Calculated properties

CsHgSiTe3 (No. 12) / r²SCAN+rVV10 / volume of the conventional unit cell 888.5 Å³ / number of formula units Z 4 / volume per atom 37.02 Å³
BiLiSe2 (No. 166) / PBEsol / volume of the unit cell (hexagonal axes) 280.9 Å³ / number of atoms in the cell 12 / volume per atom 23.41 Å³